First-principles data

[GFN1-xTB (tight binding)] Ga3Al3P5Sb in P3m1: cell volume V (12 atoms) = 271.5 Å³, volume per atom = 22.63 Å³
[HSE06+D3] Rb4Ge(P2S6)2 in C2/c: unit cell volume = 2162 Å³, number of formula units Z = 4
[r2SCAN] MgAl2SiAs4 in I-4: unit cell volume = 370.2 Å³, number of formula units Z = 2
[SevenNet-0 (machine-learned potential)] Ba2HfMoO6 in Fm-3m: volume of the conventional unit cell = 584.0 Å³, number of atoms in the cell = 40
[PET-OMAD-S (machine-learned potential)] W4GaC2As in P-6m2: unit cell volume (8 atoms) = 106.1 Å³, volume per atom = 13.27 Å³
[MACE-MPA-0 (machine-learned potential)] PtSiGe in I-4: unit-cell volume = 421.6 Å³, number of atoms in the cell = 24
[r²SCAN+rVV10] Na2BeI4 in P21: unit cell volume = 459.6 Å³, number of atoms in the cell = 14
[PET-OMat-S (machine-learned potential)] Sc2HfN2 in Immm: conventional cell volume = 140.9 Å³, number of atoms in the cell = 10
[LDA] Sn2MgO3 in Cmme: unit cell volume = 406.9 Å³, number of formula units Z = 4
[r2SCAN] Sc3Pd in Pnma: volume of the unit cell (Z = 4) = 348.2 Å³
[PBEsol] SnSiO4 in I-4: unit cell volume = 213.1 Å³, number of formula units Z = 2
[BEEF-vdW] SrCd2InGe in I4mm: unit cell volume (10 atoms) = 273.4 Å³